hexagonal IrFe$_{3}$Hf$_{2}$ (P6$_{3}$/mmc, no. 194) by DFT-r2SCAN -> ρλ product along the least favorable axis 19.3 ×10⁻¹⁶ Ω m²
TiTaNb2 (P4/mmm) by DFT-r2SCAN -> ρλ product along the least favorable axis 5.46 ×10⁻¹⁶ Ω m²
tetragonal ZrMgP (P4/nmm, no. 129) by DFT-r2SCAN -> ρλ product along the least favorable axis 599 ×10⁻¹⁶ Ω m²
hexagonal AlRh$_{2}$Mg$_{4}$Si (P-6m2, no. 187) by DFT-r2SCAN -> ρλ product along the least favorable axis 60.3 ×10⁻¹⁶ Ω m²
YMgIn (P63/mmc) by DFT-r2SCAN -> ρλ product along the least favorable axis 37.3 ×10⁻¹⁶ Ω m²
Ca5AuZn4 (P4/mmm) by DFT-r2SCAN -> ρλ product along the least favorable axis 13.1 ×10⁻¹⁶ Ω m²
orthorhombic Ni$_{6}$VNb (Pmm2, no. 25) by DFT-r2SCAN -> ρλ product along the least favorable axis 20.4 ×10⁻¹⁶ Ω m²
orthorhombic In$_{4}$AuCa (Pmma, no. 51) by DFT-r2SCAN -> ρλ product along the least favorable axis 18.9 ×10⁻¹⁶ Ω m²
hexagonal Sr$_{3}$Ba$_{2}$As$_{3}$ (P6$_{3}$/mcm, no. 193) by r2SCAN+rVV10 -> ρλ product along the least favorable axis 417 ×10⁻¹⁶ Ω m², current spin polarisation P -28 %
orthorhombic Ga$_{3}$PtBa$_{2}$ (Pmm2, no. 25) by DFT-r2SCAN -> ρλ product along the least favorable axis 188 ×10⁻¹⁶ Ω m²
Y2IrPd (P4/mmm) by DFT-r2SCAN -> ρλ product along the least favorable axis 16.6 ×10⁻¹⁶ Ω m²
Ca3PtZn3 (C2/m) by DFT-r2SCAN -> ρλ product along the least favorable axis 29.1 ×10⁻¹⁶ Ω m²
ScHfRhZn (P4mm) by DFT-r2SCAN -> ρλ product along the least favorable axis 15.7 ×10⁻¹⁶ Ω m²
tetragonal Al$_{5}$La$_{4}$Sr (P4/mmm, no. 123) by DFT-r2SCAN -> ρλ product along the least favorable axis 47.4 ×10⁻¹⁶ Ω m²
tetragonal Bi$_{2}$InPd$_{9}$ (P4/mmm, no. 123) by DFT-r2SCAN -> ρλ product along the least favorable axis 45.5 ×10⁻¹⁶ Ω m²
orthorhombic Rh$_{20}$Ca$_{7}$B$_{14}$ (Fmmm, no. 69) by DFT-r2SCAN -> ρλ product along the least favorable axis 33.9 ×10⁻¹⁶ Ω m²
Ni2ZnGa (P4/mmm) by DFT-r2SCAN -> ρλ product along the least favorable axis 7.29 ×10⁻¹⁶ Ω m²
monoclinic Cu$_{2}$Pd$_{8}$V (C2/m, no. 12) by DFT-r2SCAN -> ρλ product along the least favorable axis 16.4 ×10⁻¹⁶ Ω m², current spin polarisation P -18 %
trigonal InAu$_{6}$Y$_{2}$ (P-3m1, no. 164) by DFT-r2SCAN -> ρλ product along the least favorable axis 19.0 ×10⁻¹⁶ Ω m²
Mg2CuZn (Cmcm) by DFT-r2SCAN -> ρλ product along the least favorable axis 23.8 ×10⁻¹⁶ Ω m²
hexagonal GaRh$_{2}$Mg$_{4}$Si (P-6m2, no. 187) by DFT-r2SCAN -> ρλ product along the least favorable axis 42.3 ×10⁻¹⁶ Ω m²
LaAu (Pnma) by DFT-r2SCAN -> ρλ product along the least favorable axis 29.1 ×10⁻¹⁶ Ω m²
tetragonal FeY$_{2}$LaSr (P4/mmm, no. 123) by DFT-r2SCAN -> ρλ product along the least favorable axis 69.2 ×10⁻¹⁶ Ω m²
hexagonal SnBeTh (P6$_{3}$/mmc, no. 194) by DFT-r2SCAN -> ρλ product along the least favorable axis 46.6 ×10⁻¹⁶ Ω m²
monoclinic Cr$_{2}$Eu$_{5}$O$_{12}$ (C2/m, no. 12) by DFT-r2SCAN -> ρλ product along the least favorable axis 852 ×10⁻¹⁶ Ω m², current spin polarisation P 100 %
tetragonal In$_{2}$HfSc (P4/mmm, no. 123) by DFT-r2SCAN -> ρλ product along the least favorable axis 41.1 ×10⁻¹⁶ Ω m²
triclinic Mn$_{8}$O$_{13}$F$_{3}$ (P1, no. 1) by r2SCAN+U -> ρλ product along the least favorable axis 484 ×10⁻¹⁶ Ω m², current spin polarisation P 100 %
monoclinic SnPt$_{5}$Sc$_{6}$ (P2/m, no. 10) by DFT-r2SCAN -> ρλ product along the least favorable axis 19.8 ×10⁻¹⁶ Ω m²
orthorhombic BiMg$_{5}$La$_{6}$ (Cmmm, no. 65) by DFT-r2SCAN -> ρλ product along the least favorable axis 39.1 ×10⁻¹⁶ Ω m²
tetragonal PtLaSi$_{3}$ (I4mm, no. 107) by DFT-r2SCAN -> ρλ product along the least favorable axis 41.4 ×10⁻¹⁶ Ω m²
Sm2Cr2Fe15 (R-3m) by DFT-r2SCAN -> ρλ product along the least favorable axis 24.6 ×10⁻¹⁶ Ω m², current spin polarisation P 27 %
monoclinic Mn$_{3}$SrP$_{2}$ (C2/m, no. 12) by DFT-r2SCAN -> ρλ product along the least favorable axis 563 ×10⁻¹⁶ Ω m²